Computed values

[r2SCAN] SnO(SO4) (C2/c): unit cell volume (Z = 4) = 369.0 Å³
[MACE-MPA-0 (machine-learned potential)] HfRuGe (P-6m2): cell volume V = 50.22 Å³, number of atoms in the cell = 3, volume per atom = 16.74 Å³
[r²SCAN+U] MoI3 (P63/mcm): volume of the unit cell (8 atoms) = 328.9 Å³
[PBEsol] SnZnSeTe (R3m): cell volume (hexagonal axes, Z = 3) = 296.2 Å³
[r2SCAN] Sc2MnIr5B2 (P4/mbm): unit-cell volume = 268.2 Å³, number of atoms in the cell = 20
[MS0] UBi2O6 (P-3m1): conventional cell volume (Z = 1) = 125.0 Å³
[PBEsol] MnMoO4 (P4/nbm) (remark: not the ground state): cell volume (12 atoms) = 129.1 Å³
[r2SCAN] YLaRu2Sn2 (P4mm): cell volume = 144.8 Å³, number of formula units Z = 1
[SCAN+rVV10] NbSn2S2Se4 (P3m1): conventional cell volume (Z = 1) = 215.8 Å³
[r²SCANh] antifluorite Be2B (Fm-3m): unit cell volume (Z = 4) = 95.28 Å³
[r2SCAN] NaGdBr4 (P2/c): unit cell volume = 397.2 Å³, number of formula units Z = 2
[BEEF-vdW] ZrTiS3Se (Cm): volume of the conventional unit cell = 285.4 Å³, number of formula units Z = 2, volume per atom = 23.78 Å³
[PBEsol] Be8HfZr3 (Fmmm): conventional cell volume = 633.7 Å³, number of formula units Z = 4
[r2SCAN] Ba4InSi (P-1): volume of the conventional unit cell = 517.2 Å³, number of formula units Z = 2
[r²SCAN+rVV10] NbVS6 (Pm): volume of the conventional unit cell = 296.6 Å³, number of atoms in the cell = 16
[PBEsol] Heusler NbRu2Ga (Fm-3m): unit cell volume (16 atoms) = 230.0 Å³
[PBEsol] Mo3W2Al (P4/mmm): unit cell volume = 92.11 Å³, number of atoms in the cell = 6, volume per atom = 15.35 Å³
[r2SCAN] CdBe2O3 (Cmc21): unit cell volume = 216.7 Å³, number of formula units Z = 4
[HISS] Li2MgZnH6 (R3): volume of the conventional unit cell (hexagonal axes, 30 atoms) = 265.4 Å³
[PBEsol] Ga5Bi2AsSb2 (I-4m2): unit cell volume = 570.6 Å³, number of formula units Z = 2, volume per atom = 28.53 Å³
[r2SCAN] Zr3Rh4Si4 (Immm): unit cell volume (Z = 2) = 343.6 Å³
[r²SCAN+rVV10] PrSbTe (P4/nmm): unit cell volume = 181.8 Å³, number of formula units Z = 2
[LDA] Ge2PbC3 (P3m1): unit cell volume (Z = 1) = 81.29 Å³
[SevenNet-0 (machine-learned potential)] Rb2IrO2F4 (C2/m): cell volume (18 atoms) = 313.0 Å³, volume per atom = 17.39 Å³